{"compound": "Co1 Ni1 Se4", "space_group": "#14", "system": "double counting: fixed, bands: r2scan, kelvin: 600", "method": "r²SCAN+DMFT at 600 K with a fixed double counting", "magnetic ions' share of the states at the poorer edge of the gap by DMFT, taken as 0 if there is no gap or a wide band sets it [%]": 0.00, "electronic heat capacity coefficient by DMFT [mJ/(mol K²)]": 22.8}
{"compound": "K1 Te2 Ti1", "space_group": "#166", "system": "double counting: fixed, bands: pbesol, kelvin: 600", "method": "PBEsol+DMFT at 600 K with a fixed double counting", "magnetic ions' share of the states at the poorer edge of the gap by DMFT, taken as 0 if there is no gap or a wide band sets it [%]": 0.00, "electronic heat capacity coefficient by DMFT [mJ/(mol K²)]": 27.2}
{"compound": "ScTi2N3", "space_group": "P-3m1", "system": "double counting: fixed, bands: r2scan, kelvin: 600", "method": "r²SCAN+DMFT at 600 K with a fixed double counting", "magnetic ions' share of the states at the poorer edge of the gap by DMFT, taken as 0 if there is no gap or a wide band sets it [%]": 0.00, "electronic heat capacity coefficient by DMFT [mJ/(mol K²)]": 5.46}
{"compound": "Ni4Pt3", "space_group": "R3", "method": "r²SCAN+DMFT at 600 K with a fixed double counting", "magnetic ions' share of the states at the poorer edge of the gap by DMFT, taken as 0 if there is no gap or a wide band sets it [%]": 0.00, "electronic heat capacity coefficient by DMFT [mJ/(mol K²)]": 49.7}